DFT results

Task: estimate the DFT (r2SCAN) result for NaGeH (space group #11).
Answer: electron effective mass m* 0.12 m_0

Q: What does HSEsol give for FrKAg2Te2 (space group P-3m1)?
A: The electron effective mass m* is 0.12 m_0.

Q: What does DFT (r2SCAN) give for AmBrF (space group #129)?
A: The electron effective mass m* is 0.32 m_0.

Task: estimate the DFT (r2SCAN) result for Ag2MgSiSe3S (space group Cm).
Answer: electron effective mass m* 0.20 m_0

Q: What does DFT (r2SCAN) give for CsXeF7 (space group #198)?
A: The electron effective mass m* is 37.00 m_0.

Q: What does DFT (PBEsol) give for Be2Sn2P3Sb (space group #5) (remark: doubtful: the gap is so narrow that the bands may be inverted)?
A: The electron effective mass m* is 0.31 m_0.

Q: What does DFT (r2SCAN) give for CuV2O6 (space group #2)?
A: The electron effective mass m* is 5.80 m_0.

Q: What does DFT (r2SCAN) give for Ca2AlO3F (space group P4/nmm)?
A: The electron effective mass m* is 0.72 m_0.

Task: estimate the DFT (r2SCAN) result for YBiTeO6 (space group #163).
Answer: electron effective mass m* 0.66 m_0

Task: estimate the r2SCAN+rVV10 result for Mg3MnTe4 (space group #31).
Answer: electron effective mass m* 6.30 m_0

Q: What does DFT (r2SCAN) give for In5GaAlP7 (space group #160) (+2.4% (0001) biaxial strain)?
A: The electron effective mass m* is 0.12 m_0.

Q: What does DFT (PBEsol) give for MgPb2S3 (space group Immm)?
A: The electron effective mass m* is 0.24 m_0.